Simulation summary

r²SCAN run on MnFeOTe in #11, 300 K (remark: metallic, and in good metals electrons carry most of the heat; the lattice part leaves out scattering by electrons, so may be too high) finished: a-axis lattice thermal conductivity = 2.1 W m-1 K-1, lattice thermal conductivity along [010] = 4.7 W m-1 K-1, phonon thermal conductivity parallel to c = 1.7 W m-1 K-1
r2SCAN+rVV10 run on cadmium diarsenide (CdAs2) in #33, 600 K finished: a-axis lattice thermal conductivity = 2.1 W m-1 K-1, lattice thermal conductivity along [010] = 1.9 W m-1 K-1, phonon thermal conductivity parallel to c = 2.2 W m-1 K-1
r2SCAN+rVV10 run on ordered Ba0.8Ca0.2Se in #166, 600 K finished: a-axis lattice thermal conductivity = 1.9 W m-1 K-1, lattice thermal conductivity along [010] = 1.9 W m-1 K-1, phonon thermal conductivity parallel to c = 1.7 W m-1 K-1
r²SCAN run on AgZn3(CO3)4 in #5, 300 K finished: a-axis lattice thermal conductivity = 2.4 W m-1 K-1, lattice thermal conductivity along [010] = 2.0 W m-1 K-1, phonon thermal conductivity parallel to c = 2.7 W m-1 K-1
r²SCAN run on olivine-type NaGdGeO4, 600 K finished: lattice heat conductivity = 2.1 W m-1 K-1, isotopically pure lattice thermal conductivity = 2.1 W m-1 K-1, phonon thermal conductivity for a grain size of 100 nm = 1.7 W m-1 K-1, lattice component of thermal diffusivity = 0.76 mm²/s, C_V = 2.71 MJ/(m³ K), anharmonic linewidth/frequency (heat-capacity-weighted, %) = 5.2
r²SCAN run on Hf3Ge in P42/n, at 600 K (remark: metallic, and in good metals electrons carry most of the heat; the lattice part leaves out scattering by electrons, so may be too high) finished: lattice heat conductivity = 1.3 W m-1 K-1, isotopically pure lattice thermal conductivity = 1.3 W m-1 K-1, phonon thermal conductivity for a grain size of 100 nm = 1.0 W m-1 K-1, lattice component of thermal diffusivity = 0.62 mm²/s, C_V = 2.03 MJ/(m³ K), anharmonic linewidth/frequency (heat-capacity-weighted, %) = 2.1
r2SCAN+rVV10 run on ordered AlSb0.5P0.5 in #122, 300 K finished: lattice heat conductivity = 32 W m-1 K-1, isotopically pure lattice thermal conductivity = 32 W m-1 K-1, phonon thermal conductivity for a grain size of 100 nm = 8.3 W m-1 K-1, lattice component of thermal diffusivity = 22 mm²/s, C_V = 1.48 MJ/(m³ K), anharmonic linewidth/frequency (heat-capacity-weighted, %) = 0.41
r2SCAN+U run on Sr6MnIn(BO3)6 in #2, 300 K finished: a-axis lattice thermal conductivity = 2.4 W m-1 K-1, lattice thermal conductivity along [010] = 2.3 W m-1 K-1, phonon thermal conductivity parallel to c = 2.3 W m-1 K-1
r2SCAN+rVV10 run on ordered Mg0.5Zn0.5Se in #156, 300 K finished: lattice heat conductivity = 14 W m-1 K-1, isotopically pure lattice thermal conductivity = 14 W m-1 K-1, phonon thermal conductivity for a grain size of 100 nm = 7.3 W m-1 K-1, lattice component of thermal diffusivity = 8.5 mm²/s, C_V = 1.59 MJ/(m³ K), anharmonic linewidth/frequency (heat-capacity-weighted, %) = 0.79
r²SCAN run on ZnIrTaO6 in #102, 300 K finished: a-axis lattice thermal conductivity = 5.5 W m-1 K-1, lattice thermal conductivity along [010] = 5.5 W m-1 K-1, phonon thermal conductivity parallel to c = 5.1 W m-1 K-1
r²SCAN run on moskvinite-(Y) (KNa2YSi6O15), 600 K finished: a-axis lattice thermal conductivity = 1.3 W m-1 K-1, lattice thermal conductivity along [010] = 1.2 W m-1 K-1, phonon thermal conductivity parallel to c = 0.98 W m-1 K-1
r2SCAN+U run on Mg3Ni3MnO8 in #166, 600 K finished: lattice heat conductivity = 6.2 W m-1 K-1, isotopically pure lattice thermal conductivity = 6.3 W m-1 K-1, phonon thermal conductivity for a grain size of 100 nm = 4.8 W m-1 K-1, lattice component of thermal diffusivity = 1.6 mm²/s, C_V = 3.95 MJ/(m³ K), anharmonic linewidth/frequency (heat-capacity-weighted, %) = 3.0
r²SCAN run on Ba3MgSi2 in #72, 300 K finished: lattice heat conductivity = 1.5 W m-1 K-1, isotopically pure lattice thermal conductivity = 1.5 W m-1 K-1, phonon thermal conductivity for a grain size of 100 nm = 1.1 W m-1 K-1, lattice component of thermal diffusivity = 1.3 mm²/s, C_V = 1.14 MJ/(m³ K), anharmonic linewidth/frequency (heat-capacity-weighted, %) = 2.2
r2SCAN+rVV10 run on Lu2CAt2 in P-3m1, at 600 K finished: a-axis lattice thermal conductivity = 2.2 W m-1 K-1, lattice thermal conductivity along [010] = 2.2 W m-1 K-1, phonon thermal conductivity parallel to c = 0.42 W m-1 K-1
r²SCAN run on BaZnCr2O8 in #148, 600 K finished: lattice heat conductivity = 1.2 W m-1 K-1, isotopically pure lattice thermal conductivity = 1.2 W m-1 K-1, phonon thermal conductivity for a grain size of 100 nm = 1.1 W m-1 K-1, lattice component of thermal diffusivity = 0.42 mm²/s, C_V = 2.80 MJ/(m³ K), anharmonic linewidth/frequency (heat-capacity-weighted, %) = 7.6
r²SCAN run on Ba2SnS3F2 in #62, 300 K finished: a-axis lattice thermal conductivity = 3.0 W m-1 K-1, lattice thermal conductivity along [010] = 2.4 W m-1 K-1, phonon thermal conductivity parallel to c = 2.0 W m-1 K-1
r2SCAN+rVV10 run on W3MoSe4S4 in P-6m2, at 300 K finished: lattice heat conductivity = 65 W m-1 K-1, isotopically pure lattice thermal conductivity = 78 W m-1 K-1, phonon thermal conductivity for a grain size of 100 nm = 21 W m-1 K-1, lattice component of thermal diffusivity = 34 mm²/s, C_V = 1.89 MJ/(m³ K), anharmonic linewidth/frequency (heat-capacity-weighted, %) = 0.19
r²SCAN run on CaAl2O4 in P63, at 300 K finished: lattice heat conductivity = 2.5 W m-1 K-1, isotopically pure lattice thermal conductivity = 2.5 W m-1 K-1, phonon thermal conductivity for a grain size of 100 nm = 2.2 W m-1 K-1, lattice component of thermal diffusivity = 1.1 mm²/s, C_V = 2.23 MJ/(m³ K), anharmonic linewidth/frequency (heat-capacity-weighted, %) = 2.3
r2SCAN+U run on Y2CrSbO7 in Imma, at 300 K finished: lattice heat conductivity = 3.8 W m-1 K-1, isotopically pure lattice thermal conductivity = 3.8 W m-1 K-1, phonon thermal conductivity for a grain size of 100 nm = 2.8 W m-1 K-1, lattice component of thermal diffusivity = 1.5 mm²/s, C_V = 2.60 MJ/(m³ K), anharmonic linewidth/frequency (heat-capacity-weighted, %) = 3.3
r²SCAN run on EuTaO4 in C2/c, at 600 K finished: lattice heat conductivity = 3.0 W m-1 K-1, isotopically pure lattice thermal conductivity = 3.0 W m-1 K-1, phonon thermal conductivity for a grain size of 100 nm = 2.5 W m-1 K-1, lattice component of thermal diffusivity = 0.99 mm²/s, C_V = 3.02 MJ/(m³ K), anharmonic linewidth/frequency (heat-capacity-weighted, %) = 4.7
r²SCAN run on ordered CdSn0.5Ge0.5P2 in #82, 300 K finished: lattice heat conductivity = 14 W m-1 K-1, isotopically pure lattice thermal conductivity = 14 W m-1 K-1, phonon thermal conductivity for a grain size of 100 nm = 4.5 W m-1 K-1, lattice component of thermal diffusivity = 8.8 mm²/s, C_V = 1.56 MJ/(m³ K), anharmonic linewidth/frequency (heat-capacity-weighted, %) = 0.57
r2SCAN+U run on Ba2NiUO6 in #225, 300 K finished: lattice heat conductivity = 4.6 W m-1 K-1, isotopically pure lattice thermal conductivity = 4.6 W m-1 K-1, phonon thermal conductivity for a grain size of 100 nm = 3.7 W m-1 K-1, lattice component of thermal diffusivity = 1.9 mm²/s, C_V = 2.41 MJ/(m³ K), anharmonic linewidth/frequency (heat-capacity-weighted, %) = 2.5
r²SCAN run on BeSiP2 in I-42d, at 600 K finished: a-axis lattice thermal conductivity = 50 W m-1 K-1, lattice thermal conductivity along [010] = 50 W m-1 K-1, phonon thermal conductivity parallel to c = 54 W m-1 K-1
r²SCAN run on BaCdPF in #129, 300 K finished: a-axis lattice thermal conductivity = 5.1 W m-1 K-1, lattice thermal conductivity along [010] = 5.1 W m-1 K-1, phonon thermal conductivity parallel to c = 2.8 W m-1 K-1